Calculated properties

According to RPBE, α-Ti3SiC2 has a ΔHf of -0.79 eV atom⁻¹.